Simulation summary

NaAgPdSe2 in C2/m, no. 12; r2SCAN+rVV10; theoretical density 5.76 g/cm^3; E_compound − E_competing phases 53 meV per atom; E_coh per atom 3.37 eV per atom
LaGd3Mo6O24 in P1, no. 1; r²SCAN; theoretical density 5.43 g/cm^3; E_compound − E_competing phases 2 meV per atom; E_coh per atom 6.18 eV per atom
Ta–Sc–O glass (18.3 at.% Ta, 14.4 at.% Sc and 67.3 at.% O); r2SCAN+rVV10 (remark: a learned potential made the glass); mass per unit volume 6.56 g/cm^3
GdCu4Ag in F-43m, no. 216; r²SCAN; theoretical density 9.58 g/cm^3
Pd3As in I-4, no. 82; HSE; theoretical density 10.80 g/cm^3; E_compound − E_competing phases -38 meV per atom [measured: density 10.88 g/cm³ (Fe3P type)]
Cu5Si (pentacopper silicide) in P-62m, no. 189; r²SCAN; theoretical density 8.34 g/cm^3; E_compound − E_competing phases 14 meV per atom; E_coh per atom 4.07 eV per atom; DOS at the Fermi level 0.31 per eV per atom [measured: Cu5Si (γ, β-Mn type, P4132): density 7.94 g/cm³]
CuSnSb in P3m1, no. 156; GGA-PBEsol; theoretical density 7.600 g/cm^3; average nearest-neighbour interatomic distance 2.612 Å; cell length a 4.004 Å; c-axis lattice parameter 4.785 Å; mean bond length between the Cu site and its 6 nearest neighbours 2.625 Å
Ti4CuInN2 in P-6m2, no. 187; r²SCAN; theoretical density 6.188 g/cm^3; average nearest-neighbour interatomic distance 2.270 Å; cell length a 3.027 Å; c-axis lattice parameter 13.45 Å; mean bond length between the In site and its 12 nearest neighbours 2.998 Å
Mo3Ga2 in P4/mbm; r²SCAN; theoretical density 9.369 g/cm^3; average nearest-neighbour interatomic distance 2.525 Å; cell length a 6.723 Å; c-axis lattice parameter 3.351 Å; mean bond length between the Ga site and its 9 nearest neighbours 2.596 Å
LiY in Fd-3m, no. 227; r²SCAN; theoretical density 3.02 g/cm^3; E_compound − E_competing phases 339 meV per atom; E_coh per atom 2.51 eV per atom; DOS at the Fermi level 0.68 per eV per atom
Ti31S32 in Cm, no. 8; r²SCAN; theoretical density 4.41 g/cm^3; E_compound − E_competing phases 17 meV per atom; E_coh per atom 5.44 eV per atom; DOS at the Fermi level 0.15 per eV per atom
Sc3MgC4 in Immm, no. 71; r²SCAN; theoretical density 3.54 g/cm^3; E_compound − E_competing phases 32 meV per atom; DOS at the Fermi level 0.24 per eV per atom
Cu2Ga3 in P-3m1; r²SCAN; theoretical density 7.48 g/cm^3; E_compound − E_competing phases 62 meV per atom; E_coh per atom 3.30 eV per atom; DOS at the Fermi level 0.36 per eV per atom
LiTl in Fd-3m, no. 227; r²SCAN; theoretical density 8.05 g/cm^3; E_compound − E_competing phases 64 meV per atom; E_coh per atom 2.02 eV per atom; DOS at the Fermi level 0.19 per eV per atom
Cu3HfS4 in Amm2, no. 38; r²SCAN; theoretical density 5.77 g/cm^3
KBa2VMo2O9 in P-3m1; SCAN; theoretical density 6.16 g/cm^3; DOS at the Fermi level 0.29 per eV per atom